crystal	space group	system	theory	3rd-order/2nd-order force ratio in percent for thermal displacements with classical statistics	percent of heat-carrying phonon scattering due to four-phonon processes	percentage contribution of tunneling to thermal conductivity
Ir2S3	R-3c	at 300 K	DFT (r2SCAN)	11	3	0.00
MgFeSn2O6	P1	at 300 K	r²SCAN+U	15	4	3
rock-salt SrO	-	for T = 300 K	DFT (r2SCAN)	16	12	1
perovskite KMgF3	-	for T = 300 K	DFT (r2SCAN)	17	22	6